Task: estimate the r²SCAN and r²SCAN+rVV10 result for AuNa2Sb in Cmcm, #63.
Answer: highest polar longitudinal frequency 211 cm-1

Task: estimate the r²SCAN+U and HSE06 result for MgFeO4B in Pnma, #62.
Answer: highest polar longitudinal frequency 1469 cm-1

Q: What does r²SCAN and r²SCAN+rVV10 give for KSe3 in C2, #5?
A: The highest polar longitudinal frequency is 261 cm-1.

Task: estimate the r²SCAN result for MoSr2O5 in C2/m, #12.
Answer: highest polar longitudinal frequency 933 cm-1

Q: What does r²SCAN give for SrInF5 in C2/c?
A: The highest polar longitudinal frequency is 599 cm-1.

Q: What does r²SCAN+U and HSE06 give for Ni(NO3)2 in Pa-3?
A: The highest polar longitudinal frequency is 1483 cm-1.

Task: estimate the r²SCAN+U and HSE06 result for MoP4O12 in P-1, #2.
Answer: highest polar longitudinal frequency 1376 cm-1

Q: What does r²SCAN+U and HSE06 give for Fe3B2O6 in Pnnm, #58?
A: The highest polar longitudinal frequency is 1402 cm-1.

Q: What does r²SCAN and HSE06 give for RuAlF6 in R-3, #148?
A: The highest polar longitudinal frequency is 745 cm-1.

Task: estimate the r²SCAN result for ErNaP2S6 in P-1, #2.
Answer: highest polar longitudinal frequency 639 cm-1

Task: estimate the r²SCAN result for Dy2SiO4Se in Pbcm, #57.
Answer: highest polar longitudinal frequency 1001 cm-1

Task: estimate the r²SCAN result for TlAgSe in Pnma.
Answer: highest polar longitudinal frequency 152 cm-1

Task: estimate the r²SCAN and r²SCAN+rVV10 result for ordered BiSbTe1.5Se1.5 in R3m, #160.
Answer: highest polar longitudinal frequency 185 cm-1

Task: estimate the r²SCAN and r²SCAN+rVV10 result for Y2CaTe2Se2 in P2/m, #10.
Answer: highest polar longitudinal frequency 259 cm-1

Task: estimate the r²SCAN result for InGaS3 in P61.
Answer: highest polar longitudinal frequency 392 cm-1